* GeMnO6Ti2 [P-3]: PET-OMat, harmonic, on a structure that the potential relaxed and DFT didn't MLIP ratio of the top to the bottom of the first phonon gap (1 if gapless) 1, zero-point energy from a machine-learned potential 63.1 meV atom⁻¹, S_vib (298 K, MLIP) 193 J/(mol K)
* N3ReV5 [Cm]: a learned potential, harmonic, on a structure that the potential relaxed and DFT didn't MLIP ratio of the top to the bottom of the first phonon gap (1 if gapless) 1.41, zero-point energy from a machine-learned potential 68.1 meV atom⁻¹, S_vib (298 K, MLIP) 165.6 J/(mol K)
* CaTiSiO5 [P21/c], element: Ca: a learned potential, harmonic, on a structure that the potential relaxed and DFT didn't MLIP ratio of the top to the bottom of the first phonon gap (1 if gapless) 1.04, zero-point energy from a machine-learned potential 83.1 meV atom⁻¹, S_vib (298 K, MLIP) 125.6 J/(mol K), Ca phonon band center (MLIP) 206 1/cm, MLIP-predicted per-axis RMS thermal displacement of Ca atoms at 298 K 0.106 angstrom; vs measured: standard entropy 129.2 J/(mol K) (298.15 K)
* TaP [P-6m2]: a learned potential, harmonic, on a structure that the potential relaxed and DFT didn't MLIP ratio of the top to the bottom of the first phonon gap (1 if gapless) 1.59, zero-point energy from a machine-learned potential 48.2 meV atom⁻¹, S_vib (298 K, MLIP) 48.6 J/(mol K)
* Cr2Se6ZnZr [Pmc21]: PET-OMat, harmonic, on a structure that the potential relaxed and DFT didn't MLIP ratio of the top to the bottom of the first phonon gap (1 if gapless) 1, zero-point energy from a machine-learned potential 29.4 meV atom⁻¹, S_vib (298 K, MLIP) 349 J/(mol K)
* Ba2HfPd4Zr [P4/mmm]: a learned potential, harmonic, on a structure that the potential relaxed and DFT didn't MLIP ratio of the top to the bottom of the first phonon gap (1 if gapless) 1.06, zero-point energy from a machine-learned potential 18.7 meV atom⁻¹, S_vib (298 K, MLIP) 363.2 J/(mol K)
* GeMnN5Si2 [P-1]: PET-OMat, harmonic, on a structure that the potential relaxed and DFT didn't MLIP ratio of the top to the bottom of the first phonon gap (1 if gapless) 1.06, zero-point energy from a machine-learned potential 94.1 meV atom⁻¹, S_vib (298 K, MLIP) 113.4 J/(mol K)
* B4Mo4Rh [C2/m]: PET-MAD, harmonic, on a structure that the potential relaxed and DFT didn't MLIP ratio of the top to the bottom of the first phonon gap (1 if gapless) 1.53, zero-point energy from a machine-learned potential 63.7 meV atom⁻¹, S_vib (298 K, MLIP) 178.2 J/(mol K)
* In2IrO5 [C2/m]: PET-OMat, harmonic, on a structure that the potential relaxed and DFT didn't MLIP ratio of the top to the bottom of the first phonon gap (1 if gapless) 1, zero-point energy from a machine-learned potential 63.1 meV atom⁻¹, S_vib (298 K, MLIP) 172.0 J/(mol K)
* B4HoRu2Y [Pmn21]: a learned potential, harmonic, on a structure that the potential relaxed and DFT didn't MLIP ratio of the top to the bottom of the first phonon gap (1 if gapless) 1.77, zero-point energy from a machine-learned potential 64.6 meV atom⁻¹, S_vib (298 K, MLIP) 163.2 J/(mol K)
* Ca2V2O7 [C2/m]: a learned potential, harmonic, on a structure that the potential relaxed and DFT didn't MLIP ratio of the top to the bottom of the first phonon gap (1 if gapless) 1.06, zero-point energy from a machine-learned potential 71.5 meV atom⁻¹, S_vib (298 K, MLIP) 223 J/(mol K); vs measured: Ca2V2O7 (P-1): standard entropy 220.5 J/(mol K) (298 K)
* LiS3Zr2 [P31]: a learned potential, harmonic, on a structure that the potential relaxed and DFT didn't MLIP ratio of the top to the bottom of the first phonon gap (1 if gapless) 1.14, zero-point energy from a machine-learned potential 47.4 meV atom⁻¹, S_vib (298 K, MLIP) 139.8 J/(mol K)
* Ge2TeS6 [C2]: PET-MAD, harmonic, on a structure that the potential relaxed and DFT didn't MLIP ratio of the top to the bottom of the first phonon gap (1 if gapless) 1.03, zero-point energy from a machine-learned potential 39.3 meV atom⁻¹, S_vib (298 K, MLIP) 296.1 J/(mol K)
* GeSb2Se6 [P-1]: PET-MAD, harmonic, on a structure that the potential relaxed and DFT didn't MLIP ratio of the top to the bottom of the first phonon gap (1 if gapless) 1.04, zero-point energy from a machine-learned potential 23.4 meV atom⁻¹, S_vib (298 K, MLIP) 385.2 J/(mol K)
* Mg3Se5Ti [P21/m]: PET-MAD, harmonic, on a structure that the potential relaxed and DFT didn't MLIP ratio of the top to the bottom of the first phonon gap (1 if gapless) 1, zero-point energy from a machine-learned potential 30.2 meV atom⁻¹, S_vib (298 K, MLIP) 306.9 J/(mol K)
* Sc3Pt8Al19 [P63/mmc], element: Sc: a learned potential, harmonic, on a structure that the potential relaxed and DFT didn't MLIP ratio of the top to the bottom of the first phonon gap (1 if gapless) 1.08, zero-point energy from a machine-learned potential 42.2 meV atom⁻¹, S_vib (298 K, MLIP) 816 J/(mol K), Sc phonon band center (MLIP) 170 1/cm, MLIP-predicted per-axis RMS thermal displacement of Sc atoms at 298 K 0.090 angstrom
* Ca2Cu2Si3 [Cmcm]: a learned potential, harmonic, on a structure that the potential relaxed and DFT didn't MLIP ratio of the top to the bottom of the first phonon gap (1 if gapless) 1.16, zero-point energy from a machine-learned potential 38.3 meV atom⁻¹, S_vib (298 K, MLIP) 203.7 J/(mol K)
* O2SeZn3 [P21]: PET-MAD, harmonic, on a structure that the potential relaxed and DFT didn't MLIP ratio of the top to the bottom of the first phonon gap (1 if gapless) 1.22, zero-point energy from a machine-learned potential 48.5 meV atom⁻¹, S_vib (298 K, MLIP) 161.4 J/(mol K)
* CoMn8NiPt6 [Ama2]: a learned potential, harmonic, on a structure that the potential relaxed and DFT didn't MLIP ratio of the top to the bottom of the first phonon gap (1 if gapless) 1, zero-point energy from a machine-learned potential 30.8 meV atom⁻¹, S_vib (298 K, MLIP) 539 J/(mol K)
* Cu2Na3NbO6 [C2/m]: a learned potential, harmonic, on a structure that the potential relaxed and DFT didn't MLIP ratio of the top to the bottom of the first phonon gap (1 if gapless) 1.04, zero-point energy from a machine-learned potential 58.9 meV atom⁻¹, S_vib (298 K, MLIP) 253 J/(mol K)
* Cl7PrZr [P21/c]: PET-OMat, harmonic, on a structure that the potential relaxed and DFT didn't MLIP ratio of the top to the bottom of the first phonon gap (1 if gapless) 1.06, zero-point energy from a machine-learned potential 28.9 meV atom⁻¹, S_vib (298 K, MLIP) 341.1 J/(mol K)
* AlCu2O4Sc [P3]: PET-MAD, harmonic, on a structure that the potential relaxed and DFT didn't MLIP ratio of the top to the bottom of the first phonon gap (1 if gapless) 1, zero-point energy from a machine-learned potential 68.8 meV atom⁻¹, S_vib (298 K, MLIP) 153.6 J/(mol K)
* Nd2O10Tb4 [P2/m]: PET-OMat, harmonic, on a structure that the potential relaxed and DFT didn't MLIP ratio of the top to the bottom of the first phonon gap (1 if gapless) 1.41, zero-point energy from a machine-learned potential 53.9 meV atom⁻¹, S_vib (298 K, MLIP) 392 J/(mol K)
* Al2C3Nb [R-3m]: PET-MAD, harmonic, on a structure that the potential relaxed and DFT didn't MLIP ratio of the top to the bottom of the first phonon gap (1 if gapless) 1.01, zero-point energy from a machine-learned potential 86.1 meV atom⁻¹, S_vib (298 K, MLIP) 87.0 J/(mol K)
* chromium niobate (CrNbO4) [P21212]: a learned potential, harmonic, on a structure that the potential relaxed and DFT didn't MLIP ratio of the top to the bottom of the first phonon gap (1 if gapless) 1, zero-point energy from a machine-learned potential 74.6 meV atom⁻¹, S_vib (298 K, MLIP) 94.8 J/(mol K)
* MoSi3 [Pmma]: PET-MAD, harmonic, on a structure that the potential relaxed and DFT didn't MLIP ratio of the top to the bottom of the first phonon gap (1 if gapless) 1, zero-point energy from a machine-learned potential 54.4 meV atom⁻¹, S_vib (298 K, MLIP) 81.2 J/(mol K)
* Al3Er2N5 [Pmn21]: PET-OMat, harmonic, on a structure that the potential relaxed and DFT didn't MLIP ratio of the top to the bottom of the first phonon gap (1 if gapless) 1, zero-point energy from a machine-learned potential 75.8 meV atom⁻¹, S_vib (298 K, MLIP) 164 J/(mol K)
* BaAu13 [Fm-3c], element: Ba: a learned potential, harmonic, on a structure that the potential relaxed and DFT didn't MLIP ratio of the top to the bottom of the first phonon gap (1 if gapless) 1, zero-point energy from a machine-learned potential 17.1 meV atom⁻¹, S_vib (298 K, MLIP) 676 J/(mol K), Ba phonon band center (MLIP) 63 1/cm, MLIP-predicted per-axis RMS thermal displacement of Ba atoms at 298 K 0.123 angstrom
* Ca4MnTe5 [I-4]: a learned potential, harmonic, on a structure that the potential relaxed and DFT didn't MLIP ratio of the top to the bottom of the first phonon gap (1 if gapless) 1.49, zero-point energy from a machine-learned potential 23.1 meV atom⁻¹, S_vib (298 K, MLIP) 440 J/(mol K)
* HfSi3 [Pmma]: PET-MAD, harmonic, on a structure that the potential relaxed and DFT didn't MLIP ratio of the top to the bottom of the first phonon gap (1 if gapless) 1.02, zero-point energy from a machine-learned potential 48.3 meV atom⁻¹, S_vib (298 K, MLIP) 98.4 J/(mol K)
* defect chalcopyrite HgIn2Te4: a learned potential, harmonic, on a structure that the potential relaxed and DFT didn't MLIP ratio of the top to the bottom of the first phonon gap (1 if gapless) 1.2, zero-point energy from a machine-learned potential 19.2 meV atom⁻¹, S_vib (298 K, MLIP) 331.1 J/(mol K)
* ScIrGe [Pnma], element: Ge: a learned potential, harmonic, on a structure that the potential relaxed and DFT didn't MLIP ratio of the top to the bottom of the first phonon gap (1 if gapless) 1, zero-point energy from a machine-learned potential 34.4 meV atom⁻¹, S_vib (298 K, MLIP) 93.0 J/(mol K), Ge phonon band center (MLIP) 213 1/cm, MLIP-predicted per-axis RMS thermal displacement of Ge atoms at 298 K 0.066 angstrom